Computed values

Crystal	Symmetry	Case	Method	Remark	Result
double perovskite MoZnSr<sub>2</sub>O<sub>6</sub>	No. 87	antisite Zn on the Sr sublattice, under the most favorable growth conditions for the defect	r2SCAN with HSE06 band edges	-	formation energy with Fermi level at valence band top (charge +3) -0.74 eV; formation energy with Fermi level at valence band top (charge +2) 0.22 eV; formation energy with Fermi level at valence band top (charge 0) 2.48 eV; formation energy with Fermi level at valence band top (charge -2) 10.09 eV
InCu<sub>4</sub>Co	No. 216	-	r2SCAN	not the ground state; doubtful	lowest optical phonon at the zone centre (negative if imaginary) 42.78 cm⁻¹
AlSr<sub>3</sub>As<sub>3</sub>	No. 64	O substitutional on As, 8f (0, 0.21, 0.4), growth conditions giving the lowest defect formation energy	r2SCAN+rVV10 with HSE06 band edges	-	formation energy with Fermi level in mid gap 1.07 eV
kusachiite (CuBi<sub>2</sub>O<sub>4</sub>)	-	for T = 300 K	r2SCAN	-	cubic forces at classical thermal displacements percent of harmonic 17; four phonon percent of heat carrying phonons scattering 7; tunnelling percent of conductivity 7
stannite-type ZnCu<sub>2</sub>GeSe<sub>4</sub>	-	holes	r2SCAN with spin–orbit coupling	The undoped crystal's own electrons and holes change the coefficient by 10 μV/K or more up to 10¹⁹ per cm³ at 300 K, up to 10²⁰ at 600 K and up to 10²⁰ at 900 K, and the second set's often at heavier doping and lower temperature too. Those values, of which some even have their sign reversed, hang on the gap, and on giving electrons and holes the same relaxation time. r2SCAN usually makes a gap too narrow. HSE06 gives these bands a gap of 0.73 eV	highest power factor over relaxation time (with a coefficient of at least 100 microvolt per K, 300 K) 11 ×10¹⁰ W/(m K² s)
RuPdAs	F-43m	-	PET-OMat-S (machine-learned potential)	-	volume 16.2 Å³ per atom
MoTaS<sub>3</sub>Te	No. 10	W substitutional on Mo, 1 out of 4	HSE06+D3(BJ)	-	substitution energy 0.28 eV
ZnPt<sub>12</sub>Mg<sub>3</sub>	No. 123	-	r2SCAN	-	volume 15.1 Å³ per atom